Calculated properties

At the r2SCAN+rVV10 level, Tb$_4$As$_3$ in I-43d shows a unit cell volume of 652.7 Å³ and a number of atoms in the cell of 28.